DFT results

hexagonal Ge$_2$Te$_3$ in P6$_3$/mmc, no. 194 was studied in rev-vdW-DF2, where its mean atomic volume equals 28.1 Å^3/atom. The dilute limit of Al doping in monoclinic CoFe$_2$Se$_4$ in C2/m, no. 12 was studied in DFT (r2SCAN) (remark: it replaces Fe), where its solution energy E$_{sol}$ at solute saturation equals 0.47 eV and its ΔV on adding the solute equals 6.0 Å³ per solute atom. An O interstitial (O$_\text{i}$) in trigonal CsScMo$_2$O$_8$ (cesium scandium molybdate) in P-3m1, no. 164 was studied in r²SCAN with HSE06 band edges, where its 0–0 transition energy for hole capture starting from charge state -1 equals 3.34 eV and its d$_{FC}$ (hole capture, initial charge state -1) equals 2.46 eV. Within DFT (r2SCAN), rhombohedral LaCo$_2$Zn in R3m, no. 160 is found to have an electric field gradient V$_{zz}$ at La of -14.0 ×10²¹ V/m², an asymmetry parameter η of the La EFG tensor of 0.00, a La quadrupolar coupling magnitude of 69.9 MHz, a La NQR frequency ν$_{NQR}$ (highest line) of 15.0 MHz, an electric field gradient V$_{zz}$ at Zn of 5.77 ×10²¹ V/m² and an asymmetry parameter η of the Zn EFG tensor of 0.00. Within DFT (r2SCAN), tetragonal Ti$_2$Pt$_2$InSb in I-42d, no. 122 is found to have a hull distance of 0.0 meV atom⁻¹, an atomisation energy per atom of 5.17 eV/atom, a theoretical density of 10.1 g/cm³ and a formation energy E$_f$ calculated with spin–orbit coupling (SOC) of -0.884 eV/atom. triclinic K$_2$Mg[B$_6$O$_7$(OH)$_6$]$_2$·4H$_2$O in P-1, no. 2 was studied in hybrid DFT (HSE06), where its computed E$_g$ (direct) equals 7.47 eV and its computed band-gap energy (incl. SOC) equals 7.47 eV. alpha-beryllium oxide (uniaxial strain ε = -0.75% along [0001]) was studied in HSE06+BSE, where its ground-state direct-exciton binding energy equals 0.663 eV, its energy of the first bright exciton equals 8.894 eV and its refractive index at 589 nm including excitonic effects equals 1.791. Experiment gives unstrained BeO (hexagonal, P63mc) a refractive index of 1.72 (at 589 nm). Experiment gives unstrained BeO (wurtzite, P63mc) an exciton binding energy of 175 meV. rhombohedral Sc$_2$Te$_3$ (scandium(III) telluride) in R-3, no. 148 was studied in r²SCAN+rVV10, where its electric field gradient V$_{zz}$ at Te equals -5.34 ×10²¹ V/m² and its asymmetry parameter η of the Te EFG tensor equals 0.79. monoclinic Pb$_3$(PO$_4$)$_2$ (lead phosphate) in C2/c, no. 15 was studied in DFT (r2SCAN), where its mean Bader basin volume V$_{Bader}$ of Pb equals 22.2 Å^3, its mean Bader basin volume V$_{Bader}$ of P equals 2.9 Å^3 and its mean Bader basin volume V$_{Bader}$ of O equals 15.7 Å^3. tetragonal ZnSnAs$_2$(100)/tetragonal MgSiAs$_2$(001) was studied in r²SCAN+rVV10 with dielectric-dependent hybrid r²SCAN band edges (remark: not checked against measurements), where its valence band offset (ZnSnAs$_2$ relative to MgSiAs$_2$) equals 0.57 eV and its conduction band offset (ZnSnAs$_2$ relative to MgSiAs$_2$) equals -0.78 eV. trigonal ScTiSbO$_6$ in P-31c, no. 163 (T = 300 K) was studied in DFT (r2SCAN), where its median MFP of heat-carrying phonons equals 49 nm, its v$_{median}$ of heat-carrying phonons equals 3.7 km/s and its median heat-carrier lifetime equals 12 ps. Within DFT-PBEsol, CdHg2Zn2S5 in C2221 is found to have a mean atomic volume of 22.7 Å^3/atom. monoclinic CaAl$_4$O$_7$ (calcium dialuminate) in C2/c, no. 15 was studied in DFT (r2SCAN), where its dimensionless Fröhlich coupling strength for electrons equals 2.38, its conduction-band polaron binding energy equals 175 meV, its electron polaron effective mass equals 0.73 m_e and its mean longitudinal optical phonon energy equals 71 meV. tetragonal Hf$_3$Pt$_4$Bi$_2$Sb$_2$ in I-42m, no. 121 was studied in DFT (r2SCAN), where its mean atomic volume equals 23.7 Å^3/atom. orthorhombic La$_3$HfN$_4$ in Pmn2$_1$, no. 31 was studied in DFT (r2SCAN), where its ω$_p$ equals 1.37 eV, its rms Fermi velocity ⟨v_F²⟩^(1/2) equals 2.69 ×10⁵ m/s, its figure of merit ρ$_{0λ}$ equals 71.8 ×10⁻¹⁶ Ω m², its lowest Drude plasma frequency equals 0.94 eV, its ω$_p$,max equals 1.64 eV and its ρ$_{0λ}$ along the best axis equals 53.4 ×10⁻¹⁶ Ω m². Within r²SCAN+rVV10, amorphous Si31As24Se45 (remark: a learned potential made the glass) is found to have a mass per unit volume of 3.58 g/cm³. Within r²SCAN+rVV10, monoclinic InAsTe$_3$ in P2$_1$/m, no. 11 is found to have an imaginary part of the dielectric constant due to interband transitions at 3 eV of 25 and an imaginary part of the dielectric constant due to interband transitions at 5 eV of 5.8. Se vacancy in Cs2CdSn3Se8 in P212121 (site 4a at 0.03 0.87 0.46) was studied in r²SCAN+rVV10 with HSE06 band edges (remark: further charges may be stable), where its no. of unpaired e⁻ (charge +2) equals 0.00, its no. of unpaired e⁻ (charge +1) equals 1 and its no. of unpaired e⁻ (charge 0) equals 0.00. orthorhombic La$_2$Pd$_4$Cu$_3$ in Cmce, no. 64 was studied in DFT (r2SCAN), where its mean imaginary part of the interband dielectric function from 800 to 2500 nm equals 30. La2Pd3Ag6 in P-62m was studied in DFT (r2SCAN), where its nearest-neighbour Pd–Ag distance equals 2.66 Å and its nearest-neighbour La–Pd distance equals 3.19 Å. ilmenite-type lithium metaarsenate in R-3, no. 148 was studied in hybrid DFT (HSE06), where its computed bandgap energy equals 6.01 eV. trigonal InGa$_2$Al$_3$N$_6$ in P3m1, no. 156 (-2.25% biaxial (0001) strain at constant perpendicular cell length) was studied in PBE0@PBE, where its computed direct band gap equals 3.003 eV. TaNi3Al2 in P4/mmm was studied in DFT-PBEsol, where its mean atomic volume equals 12.4 Å^3/atom. Within r²SCAN+rVV10, VTe2 in R3m is found to have a ρ × λ (worst axis) of 478 ×10⁻¹⁶ Ω m².